First-principles data

With r2SCAN, we obtain for Li2ThN2 [P-3m1] (temperature: 300, carriers: holes, doping: 19) a μ_h (AMSET, 300 K, second-best axis) of 61 cm²/(V s), an AMSET-calculated mobility at 300 K for a hole concentration of 10¹⁹ cm⁻³ of 57 cm²/(V s), a p-type conductivity at p = 10¹⁹ cm⁻³ and 300 K (AMSET) of 92 S/cm and a maximum p-type thermoelectric figure of merit at 300 K (assumed κ_L) of 0.32.

Calculations on Cs2PtBr6 [P-3m1] with r2SCAN+rVV10 yield a modulus of rigidity of 6.2 GPa and an elastic modulus of 16.4 GPa.

With HSE06, we obtain for RbLiY2Se4 [R-3m] a calculated band gap of 2.63 eV.

Calculations on Y2UO6 [Immm] with r2SCAN+D4 yield a calculated density of 7.61 g/cm3 and a ΔE vs. competing phases of -44 meV atom⁻¹.

Calculations on Cu3InCl6 [P31m] with rev-vdW-DF2 yield a magnetic moment of 0.00 μB/atom.

With r2SCAN+rVV10, we obtain for Cs2PdSe4 [Cmcm] a volume of 31.5 Å³/atom.

Calculations on Fe2Be [I4/mcm] (double counting: fixed, kelvin: 600) with PBEsol+DMFT at 600 K with a fixed double counting yield a DMFT magnetic-ion character of the band-edge states (lesser of the two edge values, 0 if there is no gap or a broad band defines it) of 0.0 %.

Calculations on ScBr3 [Pm-3m] with MS2 (remark: doubtful) yield an effective mass of electrons of 0.75 m_0.

Calculations on RhCuTi2 [P4/mmm] with PBEsol yield a lowest optical phonon frequency at Γ (imaginary shown as negative) of 98.24 cm-1.

Calculations on Cs2HgF4 [I4/mmm] with r2SCAN yield a calculated density of 5.74 g/cm3 and a ΔE vs. competing phases of -21 meV atom⁻¹.

With PBEsol, we obtain for NaZr2CS2 [P-3m1] a bulk resistivity at room temperature of 28.9 uOhm cm.

Calculations on AlBNP [R3m] (+1.5% shear strain between [1-100] and [0001]) with PBE+D3(BJ) yield a mean nearest-neighbour (NN) spacing of 1.763 Å, a shortest N nearest-neighbour distance of 1.591 Å and a maximum distance from N to its first-shell neighbors of 1.591 Å.

With r2SCAN, we obtain for SbFeO2F2 [C2/c] (+2% biaxial strain in the (100) plane, other dimensions held) a magnetic moment of 0.00 μB/atom.

With r2SCAN, we obtain for LiMgIn2 [P4/mmm] a calculated density of 5.06 g/cm3, a ΔE vs. competing phases of 17 meV atom⁻¹, a cohesive energy E_c of 2.26 eV per atom and an electronic DOS g(E_F) of 0.31 per eV per atom.

With PBEsol, we obtain for YGaN2 [P-4m2] (+1.5% biaxial strain in the (110) plane, other dimensions held) an effective mass of electrons of 0.21 m_0.

With PBEsol, we obtain for PtPdSe4 [P21/c] a unit cell dimension a of 5.737 Å, a b-axis length of 5.866 Å, a lattice parameter c of 7.758 Å, a calculated density of 7.854 g/cm3, a mean nearest-neighbour (NN) spacing of 2.421 Å and a cell angle beta (conventional cell) of 90.67 °.